Calculated properties

- CrFeCoSi (F-43m): optB86b-vdW (remark: doubtful) magnetic moment 2.55 μB/formula unit
- Fe3Co4Ge2 (P-3m1): DFT-LDA total magnetic moment per formula unit 11.90 μB
- AsTe3 (P-3): r²SCAN+rVV10 net magnetic moment 0.00 μB per formula unit
- Pb2FeAsO6 (Fm-3m): DFT (PBEsol) (remark: not the ground state) net magnetic moment 5.0 μB/formula unit
- tetragonal Er2Mg (I4/mmm, tetragonal): DFT (PBEsol) (remark: another spin order may be lower) total spin moment 4.49 μB per formula unit
- tetragonal Mn4Ba2As2Se3 (I-4m2, tetragonal): r²SCAN+rVV10 magnetic moment per formula unit 0.00 μB
- rhombohedral RuNb4Ta4 (R3, rhombohedral): r²SCAN+rVV10 magnetic moment 0.00 μB/formula unit
- Li3AgSe2 (Ibam): HSE06 hybrid DFT total magnetic moment 0.00 μB per formula unit
- orthorhombic TiUTlTe5 (Pmma, orthorhombic): r²SCAN+rVV10 total magnetic moment 0.00 μB per formula unit
- tetragonal Bi4Nb22BaCs (P4mm, tetragonal): r²SCAN+rVV10 net magnetic moment 0.00 μB per formula unit
- monoclinic Y5Ge4Se14 (C2/m, monoclinic): r²SCAN+rVV10 magnetic moment per formula unit 0.00 μB
- orthorhombic RhNiLiO4 (Imma, orthorhombic): r²SCAN+U total magnetic moment 0.00 μB per formula unit